Calculated properties

## In2CuAsTe2 [#119], conduction-band electrons
HSE06 + spin-orbit coupling results
maximum power factor divided by relaxation time at room temperature with a Seebeck coefficient magnitude of at least 100 μV/K: 0.81 ×10¹⁰ W/(m K² s)
maximum power factor divided by relaxation time at 600 K with a Seebeck coefficient magnitude of at least 100 μV/K: 2.3 ×10¹⁰ W/(m K² s)